Calculated properties

Cu2 Fe1 In1 S4 (I4̄2m, #121)
functional: r²SCAN
elastic modulus c11: 103 GPa
elastic modulus c12: 70.7 GPa
elastic modulus c13: 67.4 GPa
elastic modulus c33: 99.6 GPa
elastic modulus c44: 35.7 GPa
elastic modulus c66: 39.5 GPa